calcium lanthanum boride Ca$_{3}$LaB$_{24}$ (#65) by r2SCAN → shear modulus 105 GPa, Young modulus 258 GPa, Poisson's ratio 0.24, mass per unit volume 3.04 g cm⁻³, bulk modulus of elasticity 162 GPa, universal elastic anisotropy index 2.4
MnIr6Al5 (Cmmm) by r2SCAN → shear modulus 133 GPa, Young modulus 338 GPa, Poisson's ratio 0.27, mass per unit volume 13.7 g cm⁻³, bulk modulus of elasticity 246 GPa, universal elastic anisotropy index 0.07
TlGaTi4O10 (I4/m) by r2SCAN → shear modulus 52 GPa, Young modulus 138 GPa
Ba-Pt-In compound Ba$_{3}$Pt$_{7}$In$_{2}$ (#166) by r2SCAN → shear modulus 41.3 GPa, Young modulus 109 GPa, Poisson's ratio 0.33, mass per unit volume 12.9 g cm⁻³, bulk modulus of elasticity 104 GPa, universal elastic anisotropy index 0.25
La4O4S3 (Amm2) by r2SCAN → shear modulus 37.9 GPa, Young modulus 99.0 GPa, Poisson's ratio 0.31, mass per unit volume 5.38 g cm⁻³, bulk modulus of elasticity 84.4 GPa, universal elastic anisotropy index 0.97
tungsten aluminum boride WAlB$_{4}$ (#71) by r2SCAN → shear modulus 162 GPa, Young modulus 404 GPa, Poisson's ratio 0.25, mass per unit volume 8.22 g cm⁻³, bulk modulus of elasticity 262 GPa, universal elastic anisotropy index 0.47
silver indium aluminum telluride AgInAl$_{4}$Te$_{8}$ (#5) by r2SCAN+rVV10 → shear modulus 18.1 GPa, Young modulus 46.0 GPa, Poisson's ratio 0.27, mass per unit volume 5.02 g cm⁻³, bulk modulus of elasticity 33.3 GPa, universal elastic anisotropy index 0.94
magnesium ruthenium phosphide Mg$_{2}$Ru$_{2}$P (#127) by r2SCAN → shear modulus 64.4 GPa, Young modulus 168 GPa, Poisson's ratio 0.30, mass per unit volume 5.98 g cm⁻³, bulk modulus of elasticity 134 GPa, universal elastic anisotropy index 1.0
vanadium rhodium silicide VRhSi (#62) by r2SCAN → shear modulus 93.4 GPa, Young modulus 241 GPa, Poisson's ratio 0.29, mass per unit volume 7.32 g cm⁻³, bulk modulus of elasticity 187 GPa, universal elastic anisotropy index 0.50
Ir$_{5}$Ni$_{5}$Ba$_{7}$Rb$_{3}$O$_{30}$ (#160) by r2SCAN → shear modulus 35 GPa, Young modulus 93 GPa
VNiAs (P-62m) by r2SCAN → shear modulus 77.0 GPa, Young modulus 198 GPa, Poisson's ratio 0.29, mass per unit volume 7.71 g cm⁻³, bulk modulus of elasticity 156 GPa, universal elastic anisotropy index 0.05
Nb-Sn compound Nb$_{2}$Sn (#139) by r2SCAN → shear modulus 84.6 GPa, Young modulus 216 GPa, Poisson's ratio 0.28, mass per unit volume 8.81 g cm⁻³, bulk modulus of elasticity 162 GPa, universal elastic anisotropy index 0.17